According to r²SCAN+U, the (001) face of orthorhombic WSc₃O₇ [C222₁, #20] (outermost layer a half layer of Sc₂O₃, subsurface 2 O, from the bulk band edges) has a surface ionization potential (IP) of 4.73 eV.
At the PBEsol level, the (110) face of tetragonal CsBr₂ [I4/mmm, #139] (slab thickness = 13.8 Å) shows a surface ionization potential (IP) of 5.62 eV.
According to r²SCAN+rVV10, the (20-1) face of monoclinic SnY₂Se₄ [C2/m, #12] (outermost layer Se, subsurface Y, from the bulk band edges) has a surface ionization potential (IP) of 4.71 eV.
At the HSE06 level, the (010) surface of NaMgF3 [Pnma] (ending in NaF over F, from the bulk band edges) shows a surface ionization potential (IP) of 9.20 eV.
According to r²SCAN+rVV10, the (112) face of tetragonal InBa₃Se₄Cl [I4/mcm, #140] (outermost layer a half layer of In₂Cl₂, subsurface Se, from the bulk band edges) has a surface ionization potential (IP) of 5.72 eV.
According to r²SCAN+U, the (001) face of triclinic BaV₂P₄O₁₄ [P-1, #2] (outermost layer O, subsurface PO, from the bulk band edges) has a surface ionization potential (IP) of 7.85 eV.
According to r²SCAN+rVV10, the (102) surface of MgZnSe2 [I-42d] (ending in MgZnSe2 over MgZnSe2, from the bulk band edges) has a surface ionization potential (IP) of 6.21 eV.
At the r2SCAN level, a sheet of K2O shows an ionization potential (IP) of 1.66 eV.